Calculated properties

Q: What does r2SCAN meta-GGA give for Rh₁₀La₃Ge₅ [P6̄2m, hexagonal] (no spin)?
A: The E_form is -0.77 eV/atom.

Task: estimate the r2SCAN+rVV10 result for CdO [P63/mmc].
Answer: incompressibility 124 GPa
In the lab, CdO (Fm-3m) shows a bulk modulus of 140 GPa.

Q: What does DFT (PBEsol) give for a (100)-oriented surface of GaMoAs [I4mm, tetragonal] (6.6 Å film)?
A: The surface energy is 2.07 J m-2.

Q: What does DFT-LDA give for antifluorite Na₂Se (+3% uniaxial strain along [001])?
A: The E_strained − E_unstrained is 2.485 meV atom⁻¹ and the axial stress under uniaxial loading (tensile positive) is 1.253 GPa.

Task: estimate the r2SCAN meta-GGA result for PbCuY [P6₃mc, hexagonal].
Answer: modulus of rigidity 51 GPa and tensile modulus 125 GPa

Q: What does r2SCAN+rVV10 with independent particles and HSE06's gap, at long wavelengths give for HgCd2Br6 [C222]?
A: The IPA birefringence Δn(0) in the static limit is 0.041 and the independent-particle refractive index in the long-wavelength limit is 1.96.

Q: What does HSE06 hybrid DFT give for AuLi₃O₃ [C2/m, monoclinic]?
A: The theoretical smallest direct gap is 3.18 eV, the calculated density is 5.80 g/cm^3 and the energy relative to competing phases is 123 meV atom⁻¹.
When AuLi3O3 (P42/mnm) is measured, the density is 5.93 g/cm³ (powder, from unit cell).

Q: What does DFT (PBE) give for Ti₃Hf [Pm3̄m, cubic]?
A: The E_form is 0.09 eV/atom.

Task: estimate the HSE06 hybrid DFT result for Pd₂RbSe₃ [R3̄m, rhombohedral].
Answer: theoretical smallest direct gap 1.26 eV

Task: estimate the r2SCAN+U result for Ni₄MgO₈ [R3̄m, rhombohedral].
Answer: E_form -1.19 eV/atom

Q: What does r2SCAN meta-GGA give for CaIn6Sn [Fm-3m]?
A: The volume per atom is 26.4 Å³ per atom.

Task: estimate the r2SCAN+U result for spinel V₂FeO₄.
Answer: calculated density 4.83 g/cm^3 and energy relative to competing phases -35 meV atom⁻¹
Experiment gives V2FeO4 (Fd-3m) a density of 4.89 g/cm³ (spinel, X-ray density).